Computed values

With GW (G₀W₀@PBEsol), we obtain for C [Fd-3m] (-1% biaxial strain in the (001) plane) a theoretical band gap of 5.28 eV. In experiments on unstrained C (diamond, Fd-3m), the band gap is 5.4 eV (298 K).

With HSE06@PBE, we obtain for B2PSb [R3m] (+3% biaxial strain in the (0001) plane) a theoretical band gap of 1.14 eV.